r2SCAN predicts that Sc₂InS (scandium indium sulfide) (R3̄m) has a unit-cell parameter a of 3.572 angstrom, a unit-cell parameter c of 22.68 angstrom, a density of 4.708 g/cm3, an average nearest-neighbour interatomic distance of 2.679 angstrom, a smallest first-neighbour distance of sulfur of 2.546 angstrom and a longest S–X distance (X = first-shell neighbor) of 2.546 angstrom.
Experimentally, CaHg3 (P63/mmc) has a formation enthalpy of -180 kJ/mol, or -0.466 eV/atom (298 K, Knudsen effusion mass spectrometry). r2SCAN predicts that CaHg₃ intermetallic (P6₃/mmc) has a ΔHf of -0.43 eV per atom.
HSE06 predicts that CdBeSe₂ (cadmium beryllium selenide) (Cm) has a computed Eg^dir of 2.46 eV and a computed E_gap with SO coupling of 2.40 eV.
r2SCAN gives ScPt₁₂Sn₃ intermetallic (P4/mmm) a real part of the dielectric constant at a wavelength of 633 nm of 18 and an imaginary relative permittivity (2nk) at 633 nm of 39.